Calculated properties

Crystal & Space group & Functional & Result \\
\hline
S$_{2}$Si & P6$_{2}$22, No. 180 & GGA-PBEsol & volume of the conventional unit cell (9 atoms) 234.4 Å³ \\
Mo & Fm-3m & GGA-PBEsol & conventional cell volume 62.23 Å³; number of atoms in the cell 4 \\
GaAl3N2As2 & Cmm2 & HSE & unit cell volume 253.2 Å³; number of atoms in the cell 16 \\
niggliite (PtSn) & - & PBE+D3 & conventional cell volume (4 atoms) 80.80 Å³ \\